Simulation summary

r2SCAN meta-GGA run on NbF3 [Pm-3m] finished: cell volume = 70.96 Å³, number of atoms in the cell = 4
DFT (PBEsol) run on hexagonal Ba4Nb2O9 [P63/m, hexagonal] finished: volume of the conventional unit cell = 519.4 Å³, number of formula units Z = 2, volume per atom = 17.31 Å³
r2SCAN meta-GGA run on rhombohedral Bi6IrO12 [R-3, rhombohedral] finished: unit-cell volume (hexagonal axes) = 864.7 Å³, number of formula units Z = 3
WC run on tetragonal WCo2Zn [P4/mmm, tetragonal] finished: volume of the unit cell = 48.35 Å³, number of atoms in the cell = 4, volume per atom = 12.09 Å³
r2SCAN meta-GGA run on tetragonal Ca3Fe2O5Cl2 [I4/mmm, tetragonal] finished: cell volume V (24 atoms) = 345.9 Å³, volume per atom = 14.41 Å³
r2SCAN meta-GGA run on SrCa4Si2 [I-4m2] finished: unit cell volume = 5319 Å³, number of atoms in the cell = 154
DFT (PBEsol) run on tetragonal Ba4PbO5 [I4/m, tetragonal] finished: cell volume = 399.1 Å³, number of atoms in the cell = 20
r²SCAN+rVV10 run on triclinic C9H8BrN3O [P-1, triclinic] finished: conventional cell volume = 453.6 Å³, number of atoms in the cell = 44